Computed values

With r²SCAN+rVV10, we obtain for Y₂C in P-3m1 a net magnetisation M of the isolated layer of 1.98 μB per formula unit, a layer thickness d (between outermost atomic centres) of 2.66 Å, a relaxation strain of the exfoliated layer of -0.4 %, an interlayer distance in the bulk crystal of 6.16 Å and a nearest atom-pair distance across the interlayer gap of 4.05 Å.